formula, functional, theoretical bandgap [eV]
HT-LCO, HSE, 4.15